Computed values

r2SCAN+U predicts that A-phase vanadium dioxide (space group P4/ncc) has a splitting between the top valence band and the next same-spin band of 0.00 eV.